- magnesium rhodium zinc germanide MgRh₄Zn₂Ge (P4/mmm): PBEsol+DMFT electronic specific-heat coefficient γ 6.128 mJ/(mol K²)
- ordered Mo₀.₂₅W₀.₇₅ (Immm): PBEsol+DMFT electronic specific-heat coefficient γ 1.145 mJ/(mol K²)
- Ti3C2Ga (P63/mmc): PBEsol+DMFT electronic specific-heat coefficient γ 4.860 mJ/(mol K²)
- ErCoAg (Imma), on the lattice of ErCoZn: PBEsol+DMFT electronic specific-heat coefficient γ 7.791 mJ/(mol K²)
- YZn₃Co₂ intermetallic (Cmmm): PBEsol+DMFT electronic specific-heat coefficient γ 38.592 mJ/(mol K²)
- gamma TiAl, [001] axis strained uniaxially by -3%: PBEsol+DMFT electronic specific-heat coefficient γ 5.742 mJ/(mol K²)
- CrFeSi2 (Fm-3m): PBEsol+DMFT electronic specific-heat coefficient γ 18.208 mJ/(mol K²)
- zinc blende NbN, P = 1.5 GPa: PBEsol+DMFT electronic specific-heat coefficient γ 4.454 mJ/(mol K²); vs experiment: NbN (phase not stated) at ambient pressure: Sommerfeld coefficient = 2.6 mJ/(mol K²) (low-temperature specific heat)
- IrCo (P-3m1), (10-10) surface, 6.9 Å film: PBEsol+DMFT electronic specific-heat coefficient γ 28.86 mJ/(mol K²)
- zirconium iron carbide ZrFeC₂ (P4/nmm): PBEsol+DMFT electronic specific-heat coefficient γ 4.672 mJ/(mol K²)
- NbRh3Ga2 (P4/mmm): PBEsol+DMFT electronic specific-heat coefficient γ 5.544 mJ/(mol K²)
- magnesium copper vanadium telluride MgCu₂VTe₄ (I-42m), using the MgCu₂SnTe₄ cell parameters: PBEsol+DMFT electronic specific-heat coefficient γ 58.616 mJ/(mol K²)